compound  space group  functional  result
Sn₄Rh  I4₁/acd  PET-OMAD-S (machine-learned potential)  conventional cell volume 905.1 Å³; number of formula units Z 8
Ag₃LiSeS  P6̄m2  DFT (r2SCAN)  cell volume (Z = 2) 265.7 Å³